Formula & Space group & System & Theory & Remark & Result \\
\hline
RbGaGe & P63/mmc & - & DFT (PBEsol) & - & lowest optical phonon at the zone centre (negative if imaginary) 39.23 cm⁻¹ \\
SnB2O3F2 & P31m & free carriers (electrons) & r²SCAN + SOC & - & Seebeck coefficient at 600 K (doping 1e+18 per cm³) -712 μV/K; Seebeck coefficient at 600 K (doping 1e+19 per cm³) -514 μV/K; Seebeck coefficient at 600 K (doping 1e+20 per cm³) -318 μV/K; Seebeck coefficient at 600 K (doping 1e+21 per cm³) -140 μV/K \\
Mg3MnN4 & Pmn21 & - & HSE06 hybrid DFT & - & computed band gap 1.11 eV \\
ordered Sn0.5Ge0.5Te & Cm & Sn_Ge^{0} (site 3 of 4), 48-atom simulation cell & DFT (PBEsol) & - & computed gap between filled and empty levels 0.055 eV \\
vanadium(V) oxide & P4/nmm & - & r²SCAN+rVV10 & no self-trapped carrier was found & electron self-trapping energy 0.00 eV \\
AgAu4Zn2 & I4/mmm & - & r2SCAN meta-GGA & - & mean Bader charge (Ag) 0.12 e; mean Bader charge (Au) -0.34 e; mean Bader charge (Zn) 0.62 e \\
BaNiTiO4 & Pmc21 & - & r²SCAN+U & - & energy of formation -2.56 eV/atom \\
Tl3IBr4 & Pmmn & - & r²SCAN+rVV10 & - & volume 41.8 Å³/atom \\
EuAs2O6 & P-31m & - & r2SCAN meta-GGA & - & net moment 0.77 μB/atom \\
boralsilite (Al16Si2B6O37) & - & - & HSE06 hybrid DFT & - & computed least direct gap 6.32 eV; computed band gap with spin-orbit coupling 6.30 eV \\
rhombohedral GeSb2Te4(0001)/orthorhombic In4Se3(100) interface & - & - & r²SCAN+rVV10 & - & work of separation 0.45 J/m²; shortest distance across 2.88 Å; interface dipole -0.07 eV \\
Ti3IrO & Cmcm & (110) facet, t_film = 11.4 Å & HSE06 hybrid DFT & - & computed band gap 0.00 eV \\
ullmannite-type BiIrSe & - & - & GW (G0W0@r²SCAN) & - & computed band gap 1.10 eV \\
Ca3Ac2PuN6 & C2/m & - & r2SCAN meta-GGA & - & energy of formation -1.20 eV/atom \\
Pt13Zn3 & Amm2 & - & r2SCAN meta-GGA & - & nearest neighbours (Pt–Zn) 2.66 Å; nearest neighbours (Pt–Pt) 2.71 Å \\
RhAsS & Pca21 & - & HSE06 + SOC & - & undoped carriers of each sign (900 K) 3.3e+15 per cm³ \\